Hf1 Na3 O5 Tb1 (C2/c) / DFT (r2SCAN) (remark: 4f moments left out) / net moment m per formula unit: 0.00 μ_B
Al5 Co2 Nb1 (I4/mmm) / DFT (r2SCAN) / net moment m per formula unit: 0.00 μ_B
AgPb2SbTe4 (Cmmm) / DFT (PBE) / net moment m per formula unit: 0.00 μ_B
Zr2MnH6 (I4/mmm) / DFT (r2SCAN) / net moment m per formula unit: 0.00 μ_B